Calculated properties

Formula & Symmetry & Functional & Result \\
\hline
Co2CrF6 & P42/mnm & PBE+U & conventional cell volume (Z = 2) 232.0 Å³ \\
Ag2CdSiTe4 & Fmm2 & PET-OMat-S (machine-learned potential) & conventional cell volume (Z = 4) 1037 Å³; volume per atom 32.42 Å³ \\